{"compound": "a-TaHfSiOx (Ta:Hf:Si = 66:28:6)", "method": "r²SCAN", "remark": "a learned potential made the glass", "static dielectric constant ε0": 15.5}
{"compound": "a-Hf-Zr-O-N (cation ratio Hf:Zr = 81:19, N/(N+O) = 0.48)", "method": "r²SCAN", "remark": "a learned potential made the glass", "static dielectric constant ε0": 27.508}
{"compound": "a-AlPSiOx (Al:P:Si = 63:30:7)", "method": "r²SCAN", "remark": "a learned potential made the glass", "static dielectric constant ε0": 6.093}
{"compound": "a-Si–As–Se (25 at.% Si, 5 at.% As and 70 at.% Se)", "method": "r²SCAN", "remark": "a learned potential made the glass", "static dielectric constant ε0": 6.07}
{"compound": "amorphous B57Al43 oxide", "method": "r²SCAN", "remark": "a learned potential made the glass", "static dielectric constant ε0": 5.722}
{"compound": "a-InSnGeOx (In:Sn:Ge = 56:37:7)", "method": "r²SCAN", "remark": "a learned potential made the glass", "static dielectric constant ε0": 14.8}
{"compound": "a-NbTiTaOx (Nb:Ti:Ta = 55:30:15)", "method": "r²SCAN", "remark": "a learned potential made the glass", "static dielectric constant ε0": 27.677}
{"compound": "amorphous In81Sn19 oxide", "method": "r²SCAN", "remark": "a learned potential made the glass", "static dielectric constant ε0": 15.692}